{"compound": "TiNb2Si2", "space_group": "P4/mbm", "method": "PBEsol+DMFT", "largest lasting moment of a d shell in the paramagnet [μB]": 0.082, "largest instantaneous moment of a d shell [μB]": 1.718, "mass enhancement of the quasiparticles": 1.115}
{"compound": "AgCo₄MnSe₈", "space_group": "F4̄3m", "method": "PBEsol+DMFT", "largest lasting moment of a d shell in the paramagnet [μB]": 4.044, "largest instantaneous moment of a d shell [μB]": 4.142}
{"compound": "Hf₂Zr₃TiN₆", "space_group": "P6̄2m", "method": "PBEsol+DMFT", "largest lasting moment of a d shell in the paramagnet [μB]": 0.100, "largest instantaneous moment of a d shell [μB]": 1.414, "mass enhancement of the quasiparticles": 1.050}
{"compound": "Nb₃B₄", "space_group": "Immm", "method": "PBEsol+DMFT", "largest lasting moment of a d shell in the paramagnet [μB]": 0.094, "largest instantaneous moment of a d shell [μB]": 1.683, "mass enhancement of the quasiparticles": 1.063}
{"compound": "Y2RhGe", "space_group": "Amm2", "method": "PBEsol+DMFT", "largest lasting moment of a d shell in the paramagnet [μB]": 0.045, "largest instantaneous moment of a d shell [μB]": 1.188, "mass enhancement of the quasiparticles": 1.026}
{"compound": "Nb₄Rh", "space_group": "I4/m", "method": "PBEsol+DMFT", "largest lasting moment of a d shell in the paramagnet [μB]": 0.094, "largest instantaneous moment of a d shell [μB]": 1.735, "mass enhancement of the quasiparticles": 1.114}
{"compound": "Nb₂TaSiGe₅", "space_group": "C2", "system": "+2.4% biaxial strain in the (001) plane, other dimensions held", "method": "PBEsol+DMFT", "largest lasting moment of a d shell in the paramagnet [μB]": 0.029, "largest instantaneous moment of a d shell [μB]": 1.730, "mass enhancement of the quasiparticles": 1.054}
{"compound": "Mn₆AlGa₂Si₃", "space_group": "Immm", "method": "PBEsol+DMFT", "largest lasting moment of a d shell in the paramagnet [μB]": 1.927, "largest instantaneous moment of a d shell [μB]": 2.556}
{"compound": "Ir2PtNi", "space_group": "I-4m2", "system": "+0.75% biaxial strain in the (001) plane", "method": "PBEsol+DMFT", "largest lasting moment of a d shell in the paramagnet [μB]": 0.220, "largest instantaneous moment of a d shell [μB]": 1.059, "mass enhancement of the quasiparticles": 1.298}
{"compound": "TaCo2Ni", "space_group": "I-4m2", "system": "+3% shear strain between [100] and [001]", "method": "PBEsol+DMFT", "largest lasting moment of a d shell in the paramagnet [μB]": 0.503, "largest instantaneous moment of a d shell [μB]": 1.491, "mass enhancement of the quasiparticles": 1.736}
{"compound": "TaW₂MoP₄", "space_group": "P6̄m2", "method": "PBEsol+DMFT", "largest lasting moment of a d shell in the paramagnet [μB]": 0.077, "largest instantaneous moment of a d shell [μB]": 1.719, "mass enhancement of the quasiparticles": 1.025}
{"compound": "BaMn2Sn2", "space_group": "I4/mmm", "system": "+0.75% shear strain between [100] and [001]", "method": "PBEsol+DMFT", "largest lasting moment of a d shell in the paramagnet [μB]": 3.763, "largest instantaneous moment of a d shell [μB]": 3.852}